Computed values

r2SCAN predicts that NiRhRuO<sub>6</sub> (P-31c, #163) has a Curie-Weiss temperature θ<sub>CW</sub> of -121 K.